First-principles data

compound, space group, functional, result
C₂H₁₂FeN₁₀O₆, "P1̄, No. 2", r2SCAN+rVV10, single-crystal elastic constant C45 -8.1 GPa; single-crystal elastic constant C46 0.7 GPa; single-crystal elastic constant C56 3.3 GPa
chalcopyrite SnMgP₂, -, DFT (r2SCAN), single-crystal elastic constant C11 88.8 GPa; single-crystal elastic constant C12 48.7 GPa; single-crystal elastic constant C13 51.4 GPa; single-crystal elastic constant C33 85.5 GPa; single-crystal elastic constant C44 41.5 GPa; single-crystal elastic constant C66 37.7 GPa
RhMnGe, "P6̄2m, No. 189", DFT (r2SCAN), single-crystal elastic constant C11 258 GPa; single-crystal elastic constant C12 125 GPa; single-crystal elastic constant C13 122 GPa; single-crystal elastic constant C33 199 GPa; single-crystal elastic constant C44 77.5 GPa
In₂AgS₄, "Fd3̄m, No. 227", DFT (r2SCAN), single-crystal elastic constant C11 77.5 GPa; single-crystal elastic constant C12 67.3 GPa; single-crystal elastic constant C44 16.0 GPa
Pt₃Pd₃Mn, "R3̄, No. 148", DFT (r2SCAN), single-crystal elastic constant C11 305 GPa; single-crystal elastic constant C12 160 GPa; single-crystal elastic constant C13 147 GPa; single-crystal elastic constant C33 324 GPa; single-crystal elastic constant C44 60.7 GPa; single-crystal elastic constant C14 -14.2 GPa
Ti2PtCu2AuZn2, P-4m2, DFT (r2SCAN), single-crystal elastic constant C11 239 GPa; single-crystal elastic constant C12 85.4 GPa; single-crystal elastic constant C13 156 GPa; single-crystal elastic constant C33 168 GPa; single-crystal elastic constant C44 74.8 GPa; single-crystal elastic constant C66 10.0 GPa
Au₂SrGeS₄, "I222, No. 23", r2SCAN+rVV10, single-crystal elastic constant C11 91.1 GPa; single-crystal elastic constant C12 19.5 GPa; single-crystal elastic constant C13 33.7 GPa; single-crystal elastic constant C22 58.2 GPa; single-crystal elastic constant C23 24.9 GPa; single-crystal elastic constant C33 36.7 GPa
double perovskite OsYSr₂O₆, -, DFT (r2SCAN), single-crystal elastic constant C11 235 GPa; single-crystal elastic constant C12 134 GPa; single-crystal elastic constant C13 93.9 GPa; single-crystal elastic constant C22 238 GPa; single-crystal elastic constant C23 81.1 GPa; single-crystal elastic constant C33 287 GPa
SnCdSCl₂, "Cmcm, No. 63", r2SCAN+rVV10, single-crystal elastic constant C11 62.7 GPa; single-crystal elastic constant C12 26.7 GPa; single-crystal elastic constant C13 32.2 GPa; single-crystal elastic constant C22 34.1 GPa; single-crystal elastic constant C23 16.8 GPa; single-crystal elastic constant C33 47.8 GPa
Cu₂RhNi₅, "Immm, No. 71", DFT (r2SCAN), single-crystal elastic constant C11 368 GPa; single-crystal elastic constant C12 91.9 GPa; single-crystal elastic constant C13 171 GPa; single-crystal elastic constant C22 348 GPa; single-crystal elastic constant C23 172 GPa; single-crystal elastic constant C33 278 GPa
CoCa₂, "C2/m, No. 12", r2SCAN+rVV10, single-crystal elastic constant C46 -3.6 GPa
ZnMg₂As₂, "Ibam, No. 72", DFT (r2SCAN), single-crystal elastic constant C44 56.9 GPa; single-crystal elastic constant C55 49.2 GPa; single-crystal elastic constant C66 36.9 GPa
Ag₄Ca₅Ge, "P4/mmm, No. 123", DFT (r2SCAN), single-crystal elastic constant C11 61.9 GPa; single-crystal elastic constant C12 33.5 GPa; single-crystal elastic constant C13 31.2 GPa; single-crystal elastic constant C33 62.4 GPa; single-crystal elastic constant C44 24.7 GPa; single-crystal elastic constant C66 22.5 GPa
SmTaO₄ (samarium tantalate), "C2/c, No. 15", DFT (r2SCAN), single-crystal elastic constant C46 -4.2 GPa
Zr5TaRu6, Immm, DFT (r2SCAN), single-crystal elastic constant C44 72.2 GPa; single-crystal elastic constant C55 115 GPa; single-crystal elastic constant C66 72.1 GPa
Y3CuGeSe7, P63, DFT (r2SCAN), single-crystal elastic constant C11 108 GPa; single-crystal elastic constant C12 37.6 GPa; single-crystal elastic constant C13 45.0 GPa; single-crystal elastic constant C33 54.5 GPa; single-crystal elastic constant C44 31.7 GPa
Sr₂BaGe₃O₉, "P1̄, No. 2", DFT (r2SCAN), single-crystal elastic constant C44 29.8 GPa; single-crystal elastic constant C55 25.2 GPa; single-crystal elastic constant C66 34.3 GPa; single-crystal elastic constant C14 -2.8 GPa; single-crystal elastic constant C15 5.9 GPa; single-crystal elastic constant C16 -4.8 GPa
AuO, C2/m, r2SCAN+rVV10, single-crystal elastic constant C46 -0.9 GPa
C₂H₇O₈P₂Yb, "P1̄, No. 2", r2SCAN+rVV10, single-crystal elastic constant C11 88.8 GPa; single-crystal elastic constant C12 24.6 GPa; single-crystal elastic constant C13 26.6 GPa; single-crystal elastic constant C22 138 GPa; single-crystal elastic constant C23 19.2 GPa; single-crystal elastic constant C33 37.3 GPa
Hf₃ScS₆, "C2/m, No. 12", DFT (r2SCAN), single-crystal elastic constant C44 60.1 GPa; single-crystal elastic constant C55 62.9 GPa; single-crystal elastic constant C66 56.7 GPa; single-crystal elastic constant C15 -15.6 GPa; single-crystal elastic constant C25 19.5 GPa; single-crystal elastic constant C35 0.6 GPa
Cu₄Dy₃Ge₄, "Immm, No. 71", DFT (r2SCAN), single-crystal elastic constant C44 69.2 GPa; single-crystal elastic constant C55 72.7 GPa; single-crystal elastic constant C66 92.2 GPa
IrRuBaP₂, "I4̄m2, No. 119", DFT (r2SCAN), single-crystal elastic constant C11 240 GPa; single-crystal elastic constant C12 93.6 GPa; single-crystal elastic constant C13 53.0 GPa; single-crystal elastic constant C33 129 GPa; single-crystal elastic constant C44 31.0 GPa; single-crystal elastic constant C66 125 GPa
Zn₄Eu₈Ba₅O₂₁, "I4/m, No. 87", DFT (r2SCAN), single-crystal elastic constant C11 206 GPa; single-crystal elastic constant C12 76.0 GPa; single-crystal elastic constant C13 70.0 GPa; single-crystal elastic constant C33 250 GPa; single-crystal elastic constant C44 37.8 GPa; single-crystal elastic constant C66 56.0 GPa
VRe2O9, Cmc21, r2SCAN+U+rVV10 and HSE06, single-crystal elastic constant C44 22.0 GPa; single-crystal elastic constant C55 25.7 GPa; single-crystal elastic constant C66 29.7 GPa